Calculated properties

crystal; space group; system; functional; remark; result
orthorhombic CsErCdTe₃; #63; Cd antisite on the Er site; r²SCAN+rVV10 with HSE06 band edges; further charges may be stable; "non-4f unpaired-electron count for net charge 0 1; non-4f unpaired-electron count for net charge -1 0.00"
monoclinic Cu₂ZnSiTeS₃; #8; Pm-for-Cu substitution; r²SCAN with HSE06 band edges; further charges may be stable; "non-4f unpaired-electron count for net charge +2 0.00; non-4f unpaired-electron count for net charge +1 1; non-4f unpaired-electron count for net charge 0 0.00"
cubic Cs₂NaErCl₆; #225; Zr-for-Er substitution; r²SCAN+rVV10 with HSE06 band edges; -; "non-4f unpaired-electron count for net charge +1 0.00; non-4f unpaired-electron count for net charge 0 1; non-4f unpaired-electron count for net charge -1 2"
RbNa2BO3; Pmmn; Pr on Na's site; r²SCAN with HSE06 band edges; further charges may be stable; "non-4f unpaired-electron count for net charge +2 0.00; non-4f unpaired-electron count for net charge +1 1"
hexagonal Ga2S3; P61; Sm on Ga's site, site 6a at 0.01 0.33 0; r²SCAN with HSE06 band edges; -; "non-4f unpaired-electron count for net charge +1 1; non-4f unpaired-electron count for net charge 0 0.00; non-4f unpaired-electron count for net charge -2 0.00"
rhombohedral BaTiO3; R3m; Dy on Ba's site; r²SCAN with HSE06 band edges; further charges may be stable; "non-4f unpaired-electron count for net charge +1 0.00; non-4f unpaired-electron count for net charge 0 1"
Au2(Se2O5)(SeO3)2; C2/c; Sm on Au's site, site 4c at 0.25 0.25 0; r²SCAN with HSE06 band edges; -; "non-4f unpaired-electron count for net charge +1 1; non-4f unpaired-electron count for net charge 0 0.00"